[Boltzmann equation in r2SCAN] tetragonal CuAu₂TaTe₄ [P4̄2m], temperature: 300: orientation-averaged phonon thermal conductivity at 300 K from r²SCAN Boltzmann transport calculations = 2.21 W m-1 K-1, lattice thermal conductivity along the least conductive direction at 300 K (BTE, r2SCAN) = 2.15 W m-1 K-1, highest-to-lowest directional ratio of lattice thermal conductivity κl at 300 K obtained by solving the BTE with r2SCAN force constants = 1.08, mean relative phonon linewidth at 300 K (BTE, r2SCAN) = 2.75 %, coherence fraction κC/(κP + κC) at 300 K from r2SCAN BTE calculations = 1.60 %
[Boltzmann equation in r2SCAN] orthorhombic GeSiO₄ [Cmmm], temperature: 300, grain: 20: orientation-averaged phonon thermal conductivity at 300 K from r²SCAN Boltzmann transport calculations = 52.58 W m-1 K-1, lattice thermal conductivity along the least conductive direction at 300 K (BTE, r2SCAN) = 40.84 W m-1 K-1, highest-to-lowest directional ratio of lattice thermal conductivity κl at 300 K obtained by solving the BTE with r2SCAN force constants = 1.68, mean relative phonon linewidth at 300 K (BTE, r2SCAN) = 0.70 %, coherence fraction κC/(κP + κC) at 300 K from r2SCAN BTE calculations = 0.70 %, isotropically averaged lattice contribution to the thermal conductivity for a crystallite size of 20 nm at 300 K (DFT, r2SCAN) = 15.0 W m-1 K-1
[Boltzmann equation in r2SCAN] hexagonal Y₂CF₂ [P6₃mc], temperature: 300: orientation-averaged phonon thermal conductivity at 300 K from r²SCAN Boltzmann transport calculations = 5.69 W m-1 K-1, lowest directional κL at 300 K (r2SCAN) = 2.07 W m-1 K-1, κL,max/κL,min (r2SCAN, 300 K) = 3.6, r2SCAN average phonon linewidth-to-frequency ratio at 300 K = 2.1 %, coherence fraction κC/(κP + κC) at 300 K from r2SCAN BTE calculations = 5.26 %